Calculated properties

crystal  space group  system  functional  remark  result
Sr₃Te₂S  P3̄m1, no. 164  -  r2SCAN+rVV10 and r2SCAN  -  Froehlich coupling parameter of the electron polaron 1.52; electron polaron binding energy Ep 39 meV; e⁻ polaron eff. mass 0.51 m_0; Fröhlich coupling constant α for holes 1.80; hole-polaron binding energy Eb 47 meV; polaron mass for holes 0.88 m_0
Mn2AlB2 MAB phase  Cmmm  +3% biaxial strain in the (001) plane, other dimensions held  GGA-PBEsol  -  lowest q = 0 optical phonon frequency ν_opt (minus sign if imaginary) 199.5 cm-1
(C₆H₁₈N₂)Cl₂  P1̄, no. 2  -  r2SCAN+rVV10  -  average Bader volume per C atom 8.7 Å3; average Bader volume per H atom 5.4 Å3; average Bader volume per N atom 8.8 Å3; average Bader volume per Cl atom 34.5 Å3
ReTe2  P-1  -  r2SCAN+rVV10  -  hole mass mh at 14 degrees from [111] 0.42 m_0; effective hole mass along a direction 18° from the a axis 1.2 m_0; hole mass mh at 18 degrees from [011̄] 1.6 m_0
A15 trichromium silicide  -  -  optB86b-vdW  -  bulk elastic modulus 256 GPa
hexagonal Mn₃Ge  P6₃/mmc, no. 194  under biaxial strain of -2.4% in the (112̄0) plane  PET-OMat-S (machine-learned potential)  without LO-TO splitting  highest optical phonon frequency at Γ 330 cm-1
niobium indium carbide MAX phase  -  -  r²SCAN  -  N(EF) 0.42 per eV per atom
IrTeBr  P3m1, no. 156  constrained to the IrTeCl lattice  PET-MAD-S 1.6+D3(BJ) (machine-learned potential)  -  lowest q = 0 optical phonon frequency ν_opt (minus sign if imaginary) 125.9 cm-1
ZnCa₄O₅  I4, no. 79  -  r²SCAN  -  elastic constant C11 217 GPa; elastic constant C12 92.0 GPa; elastic constant C13 62.8 GPa; elastic constant C33 188 GPa; elastic constant C44 73.5 GPa; elastic constant C66 69.1 GPa
r-Al₂Ti  -  Mn_{Al} (next to 6 Al and 6 Ti), doped with 6.25% manganese  DFT-LDA  -  near-Fermi-level density of states (DOS, window half-width ≈ 0.4 eV) 0.552 states/eV per atom; DOS spin polarization near EF -7.32 %; total magnetization of the cell 1.659 Bohr magnetons; highest spin moment of any atom 1.892 Bohr magnetons
ordered V₃Al₀.₅Ga₀.₅  P4̄m2, no. 115  2/2 SL  GGA-PBEsol  -  ΔHf -0.2 eV atom⁻¹
NaZnPO4  P21/c  interstitial O, in the growth that favours it most  r2SCAN with HSE06 band edges  -  defect formation energy at the valence band maximum (q = +1) 2.07 eV; defect formation energy at the valence band maximum (q = 0) 2.88 eV; defect formation energy at the valence band maximum (q = -1) 5.74 eV; defect formation energy at the valence band maximum (q = -2) 10.05 eV